Simulation summary

r²SCAN run on Li2CaCO4 (I-42m) finished: unit cell volume = 143.0 Å³, number of atoms in the cell = 16, volume per atom = 8.940 Å³
GGA-PBEsol run on URhIn (P-62m, hexagonal) finished: unit cell volume (9 atoms) = 180.4 Å³